Calculated properties

1. Al1 In1 Te2 (space group I4/mcm, tetragonal): r2SCAN+rVV10 Fermi-level density of states g(E_F) in the presence of SOC 0.006 per eV per atom
2. P2 Sb2 Ti3 Zr1 (space group P3m1, trigonal): r2SCAN Fermi-level density of states g(E_F) in the presence of SOC 0.32 per eV per atom
3. MgRhPtIn (space group F-43m): r2SCAN Fermi-level density of states g(E_F) in the presence of SOC 0.61 per eV per atom
4. Ir1 S6 Ta2 (space group C2/m, monoclinic): r2SCAN+rVV10 Fermi-level density of states g(E_F) in the presence of SOC 0.14 per eV per atom, cohesive energy E_c including the spin-orbit interaction 5.51 eV per atom
5. Y5Zn2Sb (space group I4/mcm): r2SCAN Fermi-level density of states g(E_F) in the presence of SOC 0.62 per eV per atom
6. Hf4 N3 Si1 (space group P6_3/mmc, hexagonal): r2SCAN Fermi-level density of states g(E_F) in the presence of SOC 0.34 per eV per atom, cohesive energy E_c including the spin-orbit interaction 6.91 eV per atom
7. HfTi3 (space group Pmmn): r2SCAN Fermi-level density of states g(E_F) in the presence of SOC 0.84 per eV per atom, cohesive energy E_c including the spin-orbit interaction 4.96 eV per atom
8. Co1 Ru1 Ta1 (space group P6_3/mmc, hexagonal): r2SCAN Fermi-level density of states g(E_F) in the presence of SOC 0.55 per eV per atom, cohesive energy E_c including the spin-orbit interaction 6.32 eV per atom
9. Au1 Si3 Sr1 Y1 (space group Fmmm, orthorhombic): r2SCAN Fermi-level density of states g(E_F) in the presence of SOC 0.41 per eV per atom
10. Hf4 Sc4 Zr1 (space group C2/m, monoclinic): r2SCAN Fermi-level density of states g(E_F) in the presence of SOC 0.98 per eV per atom, cohesive energy E_c including the spin-orbit interaction 5.04 eV per atom
11. La1 Na3 Pa2 Te6 (space group C2/m, monoclinic): r2SCAN+rVV10 Fermi-level density of states g(E_F) in the presence of SOC 0.64 per eV per atom
12. Cu2 Hf3 In3 (space group P-62m, hexagonal): r2SCAN Fermi-level density of states g(E_F) in the presence of SOC 0.58 per eV per atom
13. Nb1 Ta2 W5 (space group I4/mmm, tetragonal): r2SCAN Fermi-level density of states g(E_F) in the presence of SOC 0.40 per eV per atom, cohesive energy E_c including the spin-orbit interaction 7.51 eV per atom
14. Sc4Bi3Te (space group Cmmm): r2SCAN+rVV10 Fermi-level density of states g(E_F) in the presence of SOC 0.34 per eV per atom
15. Rh4 Sb1 Sn1 (space group Cmcm, orthorhombic): r2SCAN Fermi-level density of states g(E_F) in the presence of SOC 0.70 per eV per atom
16. VTeS (space group P3m1): r2SCAN+rVV10 Fermi-level density of states g(E_F) in the presence of SOC 0.31 per eV per atom